| Formula | Symmetry | Case | Method | Density of states within about 0.2 eV of the Fermi energy [states/eV per atom] | Direction-averaged Drude plasma frequency [eV] | ab-plane unscreened plasma frequency [eV] | Drude plasma energy ħω_p along the c axis [eV] | Direction-averaged ρλ [10⁻¹⁶ Ω m²] | in-plane ρλ product [10⁻¹⁶ Ω m²] |
|---|---|---|---|---|---|---|---|---|---|
| β-molybdenum diboride | No. 166 | biaxially strained by +1% in the (0001) plane | r²SCAN | 0.297 | 6.150 | 5.462 | 7.336 | 9.215 | 10.90 |